Calculated properties

AuSc3O6 (P-1), at 600 K by r2SCAN => frequency below which phonons contribute 50% of κL 72 cm-1, frequency below which phonons contribute 90% of κL 336 cm-1
CaAu2GeSe4 (I222) by r2SCAN+rVV10 => occupied Se 4p band center relative to the valence band maximum -3.02 eV
La3O6Sc (Cmc21) by r2SCAN => Vzz at the Sc nucleus -5.84 ×10²¹ V/m², EFG asymmetry parameter η at the Sc site 0.22, absolute value of the nuclear quadrupole coupling constant of scandium 31.1 MHz, highest NQR transition frequency for Sc 6.62 MHz
ScVB2O6 (R-3) by r2SCAN => electron band mass 5.20 mₑ
fergusonite O4TaTb, at a temperature of 300 K by r2SCAN => intragranular κ_lat along the a axis (grain size 100 nm) 4.9 W m⁻¹ K⁻¹, κL along b in a single 100 nm grain 3.0 W m⁻¹ K⁻¹, single-grain lattice thermal conductivity κl (c axis, 100 nm grain) 4.8 W m⁻¹ K⁻¹
AlBa2S5Sb (Pnma) by r2SCAN+rVV10 => average Bader charge of Ba 1.52 e, average Bader charge of Al 2.33 e, average Bader charge of Sb 1.29 e, average Bader charge of S -1.33 e
AlLa3Te6 (Cmc21) by r2SCAN+rVV10 => E above hull 30 meV/atom, E_coh 4.66 eV/atom, calculated density 5.61 g/cm^3, energy of formation including the spin-orbit interaction -1.508 eV/atom
AuAlTe2 (Ibam), Pm on Au's site by r2SCAN+rVV10 with HSE06 band edges (remark: further charges may be stable; 4f levels left out) => charge-state transition level (+2/+1) referenced to the VBM 0.85 eV, charge-state transition level (+2/+1) under the CBM 0.55 eV
NiPt2Sc4 (R-3m) by r2SCAN => shear elastic modulus 45.5 GPa, Young's modulus 121 GPa, Poisson's ratio (μ) 0.33, calculated density 7.86 g/cm^3, bulk modulus under hydrostatic loading 116 GPa, universal elastic anisotropy index 0.27
Pd2YZn4 (P42/mnm), (100) slab, 3.7 Å thick layer by LDA => WF 4.1 eV
FeNbNiRh (Pmmm) by r2SCAN => average volume of niobium atoms by Bader partitioning 12.6 Å³, average volume of iron atoms by Bader partitioning 11.6 Å³, average volume of nickel atoms by Bader partitioning 12.4 Å³, average volume of rhodium atoms by Bader partitioning 16.5 Å³
InO5Sr2Zn (Cmc21) by HSE06 => theoretical bandgap 1.7 eV